Calculated properties

- NpRh₂Al₂ (space group I4/mmm): DFT (PBE) maximum local magnetic moment 3.57 μ_B, spontaneous magnetization 0.00 T, magnitude of the spin polarization at the Fermi level 0.0 %, E(lowest non-FM order) − E(FM) -39 meV per magnetic atom
- Ho₂AlSn₂ (space group P4/mbm): a learned potential, quasi-harmonic to first order, on a structure that the potential relaxed and DFT didn't average linear thermal expansion coefficient at 300 K (machine-learning potential) 17.7 ppm/K, MLIP-predicted mode-averaged Gruneisen parameter at T = 300 K 2.19, thermal pressure coefficient at 300 K from a machine-learning potential 3.61 MPa/K, linear thermal expansion coefficient along the a axis at 300 K from a machine-learning potential 20.7 ppm/K, coefficient of thermal expansion in the b direction at 300 K calculated with a machine learning interatomic potential 20.7 ppm/K, thermal expansion coefficient along the c axis at 300 K from a machine-learned potential 11.7 ppm/K